Task: estimate the SevenNet-0+D3(BJ) (machine-learned potential) result for GaB5N6 (#189) (remark: doubtful: it relaxed to a cell whose proportions differ from the given one's by over 8%).
Answer: conventional cell volume (12 atoms) 123.6 Å³ and volume per atom 10.30 Å³

Q: What does r2SCAN give for Th2Al2C3 (#58)?
A: The conventional cell volume (14 atoms) is 221.1 Å³.

Q: What does r2SCAN give for beta-Y5Mg24?
A: The conventional cell volume (58 atoms) is 1419 Å³ and the volume per atom is 24.46 Å³.

Q: What does r2SCAN give for NiTi2NbN5 (#8)?
A: The conventional cell volume (18 atoms) is 202.9 Å³ and the volume per atom is 11.27 Å³.

Q: What does LAK give for ScZrAl4 (#216)?
A: The conventional cell volume (24 atoms) is 431.6 Å³.

Q: What does r2SCAN+U give for NiAlTaO6 (#60)?
A: The conventional cell volume is 361.4 Å³ and the number of atoms in the cell is 36.

Q: What does Stillinger-Weber (force field) give for HgZn5Te6 (Cm)?
A: The conventional cell volume is 700.8 Å³ and the number of atoms in the cell is 24.

Task: estimate the HSE06+D3(BJ) result for ZrPtSSe3 (#6).
Answer: conventional cell volume (6 atoms) 125.3 Å³

Q: What does r2SCAN give for TaGe2 (Pnma)?
A: The conventional cell volume (Z = 4) is 202.0 Å³.

Q: What does r2SCAN give for Ca2Pt4AlSn3 (P-4m2)?
A: The conventional cell volume (10 atoms) is 213.6 Å³.

Task: estimate the SevenNet-l3i5 (machine-learned potential) result for TiZnCd2 (#123).
Answer: conventional cell volume 74.17 Å³, number of formula units Z 1 and volume per atom 18.54 Å³

Q: What does r2SCAN give for MgSnTe (#216)?
A: The conventional cell volume (Z = 4) is 388.1 Å³ and the volume per atom is 32.34 Å³.

Q: What does PBEsol give for Mg2AuGaSe4 (I-42m)?
A: The conventional cell volume (16 atoms) is 402.9 Å³.

Task: estimate the LDA result for Bi2S2Se (#166).
Answer: conventional cell volume (hexagonal axes) 384.1 Å³, number of atoms in the cell 15 and volume per atom 25.61 Å³

Task: estimate the GFN1-xTB (tight binding) result for InGaP2 (#8).
Answer: conventional cell volume 578.5 Å³ and number of formula units Z 6

Q: What does SevenNet-0 (machine-learned potential) give for FePI (#31)?
A: The conventional cell volume is 109.3 Å³ and the number of atoms in the cell is 6.

Q: What does r2SCAN give for ZnSc8Hf4Zr2N15 (#12)?
A: The conventional cell volume is 687.6 Å³, the number of atoms in the cell is 60 and the volume per atom is 11.46 Å³.

Q: What does r2SCAN+rVV10 give for Sr5Al2As6 (Pbam)?
A: The conventional cell volume (Z = 2) is 699.9 Å³ and the volume per atom is 26.92 Å³.

Q: What does r2SCAN give for V2RhPt3 (Pmm2)?
A: The conventional cell volume is 85.56 Å³ and the number of formula units Z is 1.

Q: What does r2SCAN give for Li3Pd2H3 (I4/mmm)?
A: The conventional cell volume (Z = 2) is 158.1 Å³ and the volume per atom is 9.880 Å³.

Q: What does PBEsol give for Ti11Ta9Ge6C16Sb2 (#166)?
A: The conventional cell volume (hexagonal axes, Z = 3) is 1663 Å³.

Task: estimate the PBEsol result for BaZrS4 (#15).
Answer: conventional cell volume (Z = 4) 695.9 Å³ and volume per atom 28.99 Å³

Task: estimate the PET-MAD-S 1.6 (machine-learned potential) result for ordered Zr0.75Ti0.25Si (#8).
Answer: conventional cell volume (16 atoms) 272.6 Å³

Q: What does MACE-MPA-0 (machine-learned potential) give for 3C-SiC (F-43m)?
A: The conventional cell volume (8 atoms) is 84.40 Å³.

Task: estimate the r2SCAN result for Fe4AlGeO8 (#8).
Answer: conventional cell volume (56 atoms) 583.5 Å³ and volume per atom 10.42 Å³

Q: What does PET-OMAD-S (machine-learned potential) give for PtZnSeTe (P4/mmm)?
A: The conventional cell volume is 80.06 Å³, the number of formula units Z is 1 and the volume per atom is 20.02 Å³.

Task: estimate the r2SCAN+D4 result for CeCo3B2 (#191).
Answer: conventional cell volume 65.22 Å³, number of formula units Z 1 and volume per atom 10.87 Å³

Task: estimate the r2SCAN+rVV10 result for Rb3K3Bi2 (#156).
Answer: conventional cell volume 380.5 Å³ and number of formula units Z 1

Q: What does r2SCAN give for Ba2Te3O10 (#12)?
A: The conventional cell volume (Z = 4) is 897.0 Å³.

Task: estimate the vdW-DF-cx result for SrCaSi (Pnma).
Answer: conventional cell volume 352.2 Å³ and number of atoms in the cell 12

Q: What does PET-OMAD-S (machine-learned potential) give for AuAgCd6 (#166)?
A: The conventional cell volume (hexagonal axes, 24 atoms) is 459.0 Å³.

Q: What does PBEsol give for zincblende CaO?
A: The conventional cell volume (Z = 4) is 139.0 Å³ and the volume per atom is 17.37 Å³.